PET-OMAD-S (machine-learned potential) run on half-Heusler titanium cobalt antimonide finished: mean atomic volume = 16.4 A^3/atom